DFT results

With SG4, we obtain for a neutral Ti vacancy in Ti3Bi (Pm-3n) (32-atom cell) a N(E) within ~0.4 eV of EF of 1.470 states/eV per atom.
Calculations on amorphous Zn62Ga38 oxide with r2SCAN+rVV10 (remark: a learned potential made the glass) yield a material density of 5.366 g cm⁻³, a Young's modulus of elasticity of 94.126 GPa, a mean coordination of the cations of 4.254, a mean bond length of 1.943 Å and a formation energy E_f of -1.737 eV atom⁻¹.
Calculations on the point defect V_Se in orthorhombic Se3SrTe (Pnma) (4c site (0.47, 0.25, 0.12), most favorable growth conditions for this defect) with r2SCAN+rVV10 with HSE06 band edges (remark: further charges may be stable) yield a formation energy at the VBM for charge state +2 of 0.37 eV and a formation energy at the VBM for charge state 0 of 0.69 eV.
With r2SCAN+rVV10, we obtain for monoclinic cesium neodymium protactinium sulfide (Cs2Nd2PaS6) (C2/m) (remark: 4f levels left out) an energy above the hull (EAH) of 19 meV/atom, a D_calc of 4.47 g cm⁻³, a non-4f contribution to the total magnetic moment of 1 μB per formula unit and a DFT+SOC formation energy of -2.060 eV atom⁻¹.